Calculated properties

We ran r2SCAN on CaPd3Si2 (Imma) and found that its dip position in the reflection spectrum is 620 nm and its reflectance at the dip minimum is 39 %.

We ran r2SCAN on La12In3Sn (P4/mmm) and found that its d ln M/d ln V is 8.73 and its B is 38.0 GPa.

When TlGaPaCl6 (P-31c) is calculated with r²SCAN+rVV10, the calculated VBM–CBM gap is 1.30 eV.

When Ca2AlRhO5 (Cmc21) is calculated with r2SCAN, the centre wavenumber of the strongest Raman band is 651 cm⁻¹, the percentage contribution of the strongest mode to the total integrated Raman intensity is 28, the Raman scattering efficiency S of the strongest mode is 380 ×10⁻⁹ per cm per sr, the Raman efficiency summed over all modes is 1400 ×10⁻⁹ per cm per sr and the mean optical dielectric constant is 4.70.

We ran r²SCAN+rVV10 on LaPI (C2/m) and found that its average QTAIM atomic volume of La is 23.2 Å3, its average QTAIM atomic volume of P is 29.3 Å3 and its average QTAIM atomic volume of I is 52.6 Å3.

When BaInSn (P3m1) is calculated with r2SCAN, the principal EFG component Vzz at the Ba site is 3.02 ×10²¹ V/m², the Ba quadrupolar asymmetry parameter ηQ is 0.00, the magnitude of the Ba quadrupole coupling constant is 17.2 MHz, the highest nuclear quadrupole resonance frequency of barium is 8.62 MHz, the principal EFG component Vzz at the In site is 1.53 ×10²¹ V/m² and the In quadrupolar asymmetry parameter ηQ is 0.00.

We ran HSE06 on Pt15Sn14S18 (R3) and found that its calculated lowest direct bandgap is 0.57 eV.

When a Si_N center in beta-CuCNS (P63mc) (site fraction 1/8) is calculated with PBEsol, the substitutional energy is 3.50 eV.

When Ba6Mg7H26 (Immm) is calculated with r2SCAN, the one-dimensional rms displacement of Ba atoms at 298 K is 0.103 Å, the one-dimensional rms displacement of Mg atoms at 298 K is 0.101 Å and the one-dimensional rms displacement of H atoms at 298 K is 0.167 Å.

When SrCaGe (Pnma) (600 K) is calculated with r2SCAN, the ω at 50% κph accumulation (100 nm grains) is 50 cm⁻¹ and the ω at 90% κph accumulation (100 nm grains) is 114 cm⁻¹.

When Na5LuW4O16 (I41/a) is calculated with r²SCAN shifted to the HSE06 gap, the long-wavelength refractive index is 1.85, the optical permittivity ε_opt is 3.42, the optical constant n at 589 nm is 1.88, the static electronic birefringence is 0.003, the birefringence at 589 nm is 0.004 and the Abbe number is 38.

When K4ZnAs2 (R-3m) is calculated with r²SCAN+rVV10, the As 4p PDOS per atom integrated over occupied states is 4.7 and the centroid of the occupied As 4p PDOS (E_VBM = 0) is -0.82 eV.

When NaMnAm3Ti3O12 (P1) is calculated with r²SCAN+U, the principal EFG component Vzz at the Na site is -0.94 ×10²¹ V/m², the Na quadrupolar asymmetry parameter ηQ is 0.61, the magnitude of the Na quadrupole coupling constant is 2.36 MHz, the highest nuclear quadrupole resonance frequency of sodium is 1.25 MHz, the principal EFG component Vzz at the Mn site is 0.94 ×10²¹ V/m² and the Mn quadrupolar asymmetry parameter ηQ is 0.54.

When V2CGe (P63/mmc) is calculated with rSCAN, the volume is 11.7 Å^3/atom.

When eta-carbide W4Co2C is calculated with r²SCAN, from the optical spectrum, the Drude plasma frequency is 2.86 eV.

We ran r²SCAN+rVV10 on Cs3LaTm2Se6 (C2/m) and found that its m*h,a is 0.64 m₀, its mh* along b is 0.65 m₀ and its effective hole mass along the ab-plane normal is 4.2 m₀.

We ran r²SCAN+rVV10 on AgAlSiTe4 (I-4) and found that its B/G is 1.83, its speed of longitudinal sound waves is 3.39 km/s, its transverse wave speed cT is 1.91 km/s, its average sound velocity is 2.12 km/s, its characteristic Debye temperature Θ is 203 K and its minimum phonon thermal conductivity is 0.41 W m-1 K-1.

When BaMn(PO4)2 (C2/m) is calculated with r²SCAN+U shifted to the HSE06 gap, the index of refraction at 589 nm along a principal axis tilted 36° from a is 1.91, the index of refraction at 10° to the b-axis for a wavelength of 589 nm is 1.97 and the refractive index (589 nm, 32° from c) is 1.97.

We ran PBEsol on RbIBr2 (P63/mmc) and found that its mean high-frequency relative permittivity is 2.839, its static refractive index n(0) averaged over directions is 1.685 and its optical birefringence (extraordinary minus ordinary) is 0.596.

When Ba2BiZnO5 (Cmc21) is calculated with r2SCAN, the elastic stiffness constant C11 is 177 GPa, the elastic stiffness constant C12 is 50.7 GPa, the elastic stiffness constant C13 is 29.8 GPa, the elastic stiffness constant C22 is 102 GPa, the elastic stiffness constant C23 is 65.1 GPa and the elastic stiffness constant C33 is 63.4 GPa.

When a Zn_i center in CdZn2Te3 (Cc) is calculated with r²SCAN+rVV10 with HSE06 band edges, the number of unpaired electrons in the +2 charge state is 0.00, the number of unpaired electrons in the +1 charge state is 1 and the number of unpaired electrons in the 0 charge state is 0.00.

We ran r2SCAN on CsHg(NO3)Cl2 (P63/mmc) and found that its B0 is 15 GPa.

When Fe2Pt3Cu (P4/mmm) is calculated with r2SCAN, the ε″ (interband, 3 eV) is 16 and the ε″ (interband, 5 eV) is 6.0.

We ran r2SCAN on K2Li2CdF6 (C2/m) and found that its heat of formation is -2.85 eV/atom.

We ran r2SCAN on Ta2O3 (P4/m) and found that its calculated VBM–CBM gap is 0.00 eV.

When Y3ZnSi3 (Imm2) is calculated with r2SCAN, the elastic stiffness constant C11 is 194 GPa, the elastic stiffness constant C12 is 60.1 GPa, the elastic stiffness constant C13 is 41.4 GPa, the elastic stiffness constant C22 is 143 GPa, the elastic stiffness constant C23 is 42.6 GPa and the elastic stiffness constant C33 is 200 GPa.

When Cs2Sb4S7 (P21/c) is calculated with r²SCAN+rVV10, the electron band mass is 0.59 m₀.

We ran r2SCAN on SrAgF6 (R-3m) and found that its calculated Eg (insulating spin channel) is 1.66 eV.

When CaIn2Sb (P4/mmm) is calculated with r²SCAN+rVV10, the color coordinate L* is 88, the CIE 1976 a* coordinate is 1, the b* value is 4 and the chroma C* is 4.

When Cs2S2O3·H2O (C2/m) is calculated with r2SCAN, the RMS atomic displacement (S, a axis, 298 K) is 0.154 Å, the r.m.s. amplitude of vibration of sulfur parallel to the b axis at 298 K is 0.143 Å, the rms displacement of S along c at 298 K is 0.135 Å, the RMS atomic displacement (O, a axis, 298 K) is 0.174 Å, the r.m.s. amplitude of vibration of oxygen parallel to the b axis at 298 K is 0.167 Å and the rms displacement of O along c at 298 K is 0.190 Å.

When Ca3ZnAl3Si2 (P-62m) is calculated with r2SCAN, the C_abs/V of a small sphere in water (400–700 nm) is 13 μm²/μm³ and the C_abs/V of a small sphere in water (700–1350 nm) is 3.3 μm²/μm³.

We ran r²SCAN+rVV10 on CrTeSe4 (P2/m) (at 600 K) and found that its phonon frequency at which cumulative κ_lat reaches 50% of the total is 49 cm⁻¹ and its phonon frequency at which cumulative κ_lat reaches 90% of the total is 103 cm⁻¹.